crystal  space group  functional  remark  result
ordered Sc₃AsTe₀.₅S₁.₅  C2/m  DFT-r2SCAN  -  elastic constant C11 200 GPa; elastic constant C12 36.0 GPa; elastic constant C13 38.8 GPa; elastic constant C22 162 GPa; elastic constant C23 69.8 GPa; elastic constant C33 161 GPa
ordered SiTe₁.₅S₀.₅  Cm  r²SCAN+rVV10  elastically unstable  elastic constant C11 24.3 GPa; elastic constant C12 6.5 GPa; elastic constant C13 0.8 GPa; elastic constant C22 77.2 GPa; elastic constant C23 -1.0 GPa; elastic constant C33 19.7 GPa
lambda-MnO₂  -  r²SCAN+U  -  elastic constant C11 185 GPa; elastic constant C12 75.9 GPa; elastic constant C44 94.0 GPa
MgNb₂O₆  C2/m  DFT-r2SCAN  -  elastic constant C46 -8.6 GPa
Cs₂Sr(SeO₃)₂  R-3m  DFT-r2SCAN  -  elastic constant C11 74.3 GPa; elastic constant C12 32.6 GPa; elastic constant C13 18.4 GPa; elastic constant C33 43.7 GPa; elastic constant C44 12.2 GPa; elastic constant C14 -5.0 GPa
C₈H₁₀Br₃Cu₂NO₂  P-1  r²SCAN+rVV10  -  elastic constant C45 -0.5 GPa; elastic constant C46 0.4 GPa; elastic constant C56 4.5 GPa
ZrFe₂B₂  I4/mmm  DFT-r2SCAN  -  elastic constant C11 346 GPa; elastic constant C12 243 GPa; elastic constant C13 95.4 GPa; elastic constant C33 442 GPa; elastic constant C44 163 GPa; elastic constant C66 238 GPa
RhZn8  I4/mmm  DFT-r2SCAN  -  elastic constant C11 161 GPa; elastic constant C12 72.0 GPa; elastic constant C13 111 GPa; elastic constant C33 137 GPa; elastic constant C44 63.8 GPa; elastic constant C66 32.6 GPa
PdPtAl  Pnma  DFT-r2SCAN  -  elastic constant C11 317 GPa; elastic constant C12 157 GPa; elastic constant C13 134 GPa; elastic constant C22 284 GPa; elastic constant C23 171 GPa; elastic constant C33 286 GPa
Ce₂W₃O₁₂  C2/c  r²SCAN+U  -  elastic constant C44 28.7 GPa; elastic constant C55 21.9 GPa; elastic constant C66 40.7 GPa; elastic constant C15 -1.8 GPa; elastic constant C25 -6.5 GPa; elastic constant C35 8.9 GPa
ZrIrSi₂  Cmcm  DFT-r2SCAN  -  elastic constant C11 176 GPa; elastic constant C12 146 GPa; elastic constant C13 156 GPa; elastic constant C22 284 GPa; elastic constant C23 178 GPa; elastic constant C33 232 GPa
TiSnS₄  C2/m  r²SCAN+rVV10  -  elastic constant C11 34.3 GPa; elastic constant C12 17.9 GPa; elastic constant C13 26.8 GPa; elastic constant C22 148 GPa; elastic constant C23 26.1 GPa; elastic constant C33 92.5 GPa
Ni₂MnFe₃(PO₄)₆  R3  r²SCAN+U  -  elastic constant C15 2.7 GPa
Ca₄GaSi₃  Pmm2  DFT-r2SCAN  -  elastic constant C44 34.6 GPa; elastic constant C55 41.1 GPa; elastic constant C66 49.7 GPa
TbPdIn  P-62m  DFT-r2SCAN  -  elastic constant C11 132 GPa; elastic constant C12 81.4 GPa; elastic constant C13 83.2 GPa; elastic constant C33 106 GPa; elastic constant C44 44.4 GPa
C₄H₇ONICl  P-1  r²SCAN+rVV10  -  elastic constant C24 1.8 GPa; elastic constant C25 -2.2 GPa; elastic constant C26 -1.6 GPa; elastic constant C34 1.3 GPa; elastic constant C35 -3.3 GPa; elastic constant C36 -3.9 GPa
ordered Ba₀.₂₅Ca₀.₇₅CO₃  R32  DFT-r2SCAN  elastically unstable  elastic constant C11 118 GPa; elastic constant C12 87.1 GPa; elastic constant C13 55.4 GPa; elastic constant C33 76.1 GPa; elastic constant C44 17.3 GPa; elastic constant C14 29.6 GPa
TiFeRuSi  F-43m  DFT-r2SCAN  -  elastic constant C11 473 GPa; elastic constant C12 146 GPa; elastic constant C44 139 GPa
Sr₃LaMn₂Ti₂O₁₂  P1  r²SCAN+U  -  elastic constant C11 320 GPa; elastic constant C12 107 GPa; elastic constant C13 110 GPa; elastic constant C22 297 GPa; elastic constant C23 109 GPa; elastic constant C33 319 GPa
Sr₇Y₆SeF₃₀  R-3  DFT-r2SCAN  -  elastic constant C15 -4.1 GPa
CaY2AgAu2In3  Amm2  DFT-r2SCAN  -  elastic constant C44 41.5 GPa; elastic constant C55 55.6 GPa; elastic constant C66 51.9 GPa
Sc3Se2S2  C2/m  DFT-r2SCAN  -  elastic constant C11 103 GPa; elastic constant C12 42.0 GPa; elastic constant C13 36.1 GPa; elastic constant C22 133 GPa; elastic constant C23 26.5 GPa; elastic constant C33 127 GPa
monoclinic LaBO₃  -  DFT-r2SCAN  -  elastic constant C11 201 GPa; elastic constant C12 98.7 GPa; elastic constant C13 97.9 GPa; elastic constant C22 249 GPa; elastic constant C23 49.3 GPa; elastic constant C33 158 GPa
MgZrCu4  F-43m  DFT-r2SCAN  -  elastic constant C11 191 GPa; elastic constant C12 96.8 GPa; elastic constant C44 73.0 GPa